Calculated properties

At the r²SCAN level, Al4NAs3 in Amm2 shows a longest distance from As to its first shell of neighbours of 2.490 Å.